ScGaAl2As4 (I4/mmm) by r²SCAN → unit cell volume 307.8 Å³, number of formula units Z 2
tetragonal Cs2AlGaF8 (#139) by PET-MAD-S 1.6+D3(BJ) (machine-learned potential) → unit cell volume 368.7 Å³, number of formula units Z 2, volume per atom 15.36 Å³
tetragonal Pd12InBi3 (#123) by r²SCAN → unit cell volume 270.7 Å³, number of formula units Z 1, volume per atom 16.92 Å³
orthorhombic lanthanum titanium trioxide (#62) by r2SCANh → unit cell volume 249.2 Å³, number of formula units Z 4, volume per atom 12.46 Å³
trigonal Zr2Pd3In (#164) by r²SCAN → unit cell volume (12 atoms) 219.5 Å³, volume per atom 18.29 Å³
MgSeO4 (I-4) by r²SCAN → unit cell volume (12 atoms) 221.5 Å³
rhombohedral Sn2Zn5S7 (#160) by PET-OMAD-S (machine-learned potential) → unit cell volume (hexagonal axes, 42 atoms) 923.7 Å³
trigonal Fe2Ni (#164) by EAM (force field) → unit cell volume 32.84 Å³, number of formula units Z 1